GaNb3O6 (P6_3/mcm, no. 193) by r2SCAN => cell volume (20 atoms) 227.0 Å³
ZnBr3Cl (C2/c) by r2SCAN+rVV10 => cell volume 2454 Å³, number of atoms in the cell 80
HfS2 (Fd-3m) by PBEsol => cell volume 1058 Å³, number of atoms in the cell 48
C16H28N2O10PtS4 (P-1, no. 2) by r2SCAN+rVV10 => cell volume (Z = 1) 574.6 Å³, volume per atom 9.420 Å³
Ho2O2Se (P-3m1) by r2SCAN => cell volume (Z = 1) 84.45 Å³
LiAgSe (P4/nmm) by revTPSS => cell volume (6 atoms) 105.0 Å³
ScAlO3 (R3c, no. 161) by PBEsol => cell volume (hexagonal axes) 292.5 Å³, number of atoms in the cell 30, volume per atom 9.750 Å³
L10 FePd (P4/mmm) by PBEsol => cell volume (Z = 1) 26.34 Å³
Mg2PBr (R3m, no. 160) by PBEsol => cell volume (hexagonal axes, 12 atoms) 323.4 Å³, volume per atom 26.95 Å³
CsH2SI (Pmma) by mBEEF => cell volume 379.1 Å³, number of formula units Z 2, volume per atom 37.91 Å³
Rb2YV5O15 (Cmmm, no. 65) by PBE+U => cell volume 555.2 Å³, number of atoms in the cell 46, volume per atom 12.07 Å³
PtNiSi (F-43m, no. 216) by r2SCAN => cell volume 166.4 Å³, number of atoms in the cell 12, volume per atom 13.87 Å³
ZrCl4 (P2/c, no. 13) by LDA => cell volume (10 atoms) 246.3 Å³
Pt9Ag5Au (Cm, no. 8) by PET-OMAD-S (machine-learned potential) => cell volume (30 atoms) 465.8 Å³
Er2Ni3Ga5 (Ibam, no. 72) by PBE => cell volume 658.0 Å³, number of atoms in the cell 40
ZrNi4B (R3m, no. 160) by r2SCAN => cell volume (hexagonal axes) 410.0 Å³, number of atoms in the cell 36, volume per atom 11.39 Å³